Simulation summary

1. SbAs3 (space group Pmmn): r2SCAN unscreened plasma energy of free electrons 2.53 eV, least unscreened plasma energy over polarisations 1.27 eV, lowest plasmon 17.61 eV, sunlight absorbed by an opaque piece 41 %, width of hyperbolic range 0.65 eV
2. AuHf3C (space group Cmcm): r2SCAN states at the Fermi level 0.43 per eV per atom
3. TiReO4 (space group I41md): r2SCAN+U largest altermagnetic splitting 0.57 eV, mean altermagnetic splitting 0.124 eV, lead of the best altermagnetic order over the best other 3.9 meV per magnetic atom
4. Sn2CdPbTeSe3 (space group Pmmm): r2SCAN volume 27.9 Å³ per atom
5. ZrNiO3 (space group R-3): HSE06 lattice constant a 5.316 Å, lattice constant c 13.95 Å, density 5.774 g/cm³, mean distance to the nearest neighbour 2.037 Å, shortest distance from O to its first shell of neighbours 2.020 Å, longest distance from O to its first shell of neighbours 2.195 Å
6. amorphous Se54Ge27As19: r2SCAN+rVV10 (remark: a learned potential made the glass) density 4.386 g/cm³, Young's modulus 18.586 GPa, mean coordination 2.703, mean bond length 2.414 Å, formation energy -0.128 eV/atom
7. Zn3Ir2Sr3 (space group Cmcm): r2SCAN interband ε2 (3 eV) 9.3, interband ε2 (5 eV) 4.1
8. GaNiSrBa (space group R3m): r2SCAN+rVV10 states at the Fermi level per eV per atom of its element (Ba 5d) 1.14, states at the Fermi level per eV per atom of its element (Sr 4d) 0.84, states at the Fermi level per eV per atom of its element (Ni 3d) 0.82, states at the Fermi level per eV per atom of its element (Ga 4s) 0.065, states at the Fermi level per eV per atom of its element (Ga 4p) 1.21